Calculated properties

r2SCAN with spin–orbit coupling gives tetragonal P2RaZn2 (No. 139) a SO split-off energy of 0.21 eV, a hole-band spin splitting of 0.00 meV, a spin-splitting coefficient α_VB of 0.00 eV Å, a conduction-band spin splitting Δ_c of 0.00 meV and a spin-splitting parameter α of the conduction band of 0.00 eV Å.